Computed values

Experiment gives unstrained Ag (Fm-3m) a resistivity of 1.62 μΩ cm (300 K, conductivity) and an electron–phonon coupling constant of 0.11 (tunnelling). Experiment gives unstrained Ag (cubic, Fm-3m) a resistivity of 1.59 μΩ cm (293 K). Within GGA-PBEsol, 3C-silver ((001) plane strained biaxially by -3%, remaining dimensions unchanged) is found to have a basal-plane resistivity due to electron-phonon scattering at 300 K of 1.340 μΩ·cm, a phonon-limited resistivity along the c axis at 300 K of 1.342 μΩ·cm, a λe-ph of 0.102 and a mean free path le of conduction electrons at 300 K of 62.26 nm.
Within r²SCAN, ScYAlN₃ in P3m1, trigonal is found to have a single-crystal elastic constant C13 of 93.44 GPa, a single-crystal elastic constant C33 of 450.4 GPa, a single-crystal elastic constant C44 of 127.3 GPa, a ν (Hill average) of 0.252, a vL (polycrystal) of 8.655 km s⁻¹ and a transverse acoustic velocity vT in polycrystalline form of 4.986 km s⁻¹.
K₂BrCl in P4/mmm, tetragonal was studied in GGA-PBE, where its volume per atom equals 35.0 A^3/atom.
Within PBEsol, Reuss's bound at 300 K, NaAu2Si2 in I4/mmm is found to have a BR (300 K, PBEsol) of 83 GPa.